Rb3Ba2W2O8(AsO4) (P-1) by r2SCAN0 -> volume of the unit cell (Z = 2) 823.2 Å³
Hf3Nb3Sn2 intermetallic (R32) by r2SCAN -> volume of the unit cell (hexagonal axes, Z = 3) 481.9 Å³
W3VS5Se3 (P3m1) by PBE+D3(BJ) -> volume of the unit cell (Z = 1) 217.0 Å³
TiTaCo6 intermetallic (P4/mmm) by MACE-MPA-0 (machine-learned potential) -> volume of the unit cell 95.46 Å³, number of atoms in the cell 8
GaAlPAs (Pmm2) by GFN1-xTB (tight binding) -> volume of the unit cell 266.8 Å³, number of atoms in the cell 12
Fe5Sn intermetallic (Cmmm) by r2SCAN -> volume of the unit cell 158.0 Å³, number of atoms in the cell 12
CdI2-type MgI2 by vdW-DF3-opt2 -> volume of the unit cell 101.5 Å³, number of atoms in the cell 3
CsK2ScP2O8 (P-3m1) by PBEsol -> volume of the unit cell (Z = 1) 204.3 Å³
palladium sulfide (Pd2S3) (Pmmn) by r2SCAN+rVV10 -> volume of the unit cell 212.0 Å³, number of formula units Z 2
calcium lanthanum aluminum nitride (Ca2LaAlN) (P4/mmm) by PBEsol -> volume of the unit cell (5 atoms) 118.1 Å³
gallium aluminum boride (GaAl4B6) (R-3m) by LDA -> volume of the unit cell (hexagonal axes) 320.8 Å³, number of atoms in the cell 33
SiO2 (Imm2) by PBE -> volume of the unit cell 690.3 Å³, number of atoms in the cell 30